1. C8H8Br2CoN4 (space group I4122): r2SCAN+rVV10 and HSE06 largest effective e31 of a substrate-clamped film 0.03 C/m², max. energy harvesting FoM 0.02 GPa